Zr5Ga3 (P6_3/mcm, No. 193) / r2SCAN meta-GGA (remark: the magnetic order is undecided) / magnetic moment 1.19 μB/formula unit
MnV11N6H2 (P1, No. 1) / DFT (PBEsol) / magnetic moment 0.00 μB per formula unit
CaF2 (Fddd) / DFT (PBE) / magnetic moment per formula unit 0.00 μB
Ca3Ga2O6 (P2_1, No. 4) / HSE06 hybrid DFT / magnetic moment 0.00 μB per formula unit